DFT results

- KAlSiS<sub>4</sub> (space group No. 82): HSEsol total magnetic moment per atom 0.00 μ_B/atom
- Sc<sub>2</sub>Ta<sub>2</sub>Al<sub>3</sub> (space group No. 191), +1% (0001) biaxial strain, out-of-plane dimension fixed: r2SCAN calculated band gap 0.00 eV
- CaMg<sub>2</sub>Pt (space group No. 63): r2SCAN B<sub>0</sub> 53 GPa
- Li2HgSCl2 (space group Cmc21): r2SCAN+rVV10 total magnetic moment per atom 0.00 μ_B/atom
- cubic strontium dichloride, ε = -4.5% along [111], all other strain components zero: PBEsol E<sub>strained</sub> − E<sub>unstrained</sub> 10.50 meV/atom, applied uniaxial stress (σ > 0 for tension) -2.670 GPa
- sodium sulfhydrate (space group No. 160): r2SCAN total magnetic moment per atom 0.00 μ_B/atom
- Cr<sub>2</sub>Be<sub>3</sub>B (space group No. 194): r2SCAN maximum local magnetic moment 1.21 Bohr magnetons, spontaneous magnetization 0.00 T, magnitude of the spin polarisation P at the Fermi energy 0.0 %, energy advantage of parallel spin alignment over the best alternative arrangement -12 meV per magnetic atom
- wurtzite gallium mononitride (space group No. 186): PBE0@PBE calculated E<sub>g</sub> (direct) 3.863 eV; vs lab value: band gap = 3.44 eV (wurtzite, 300 K)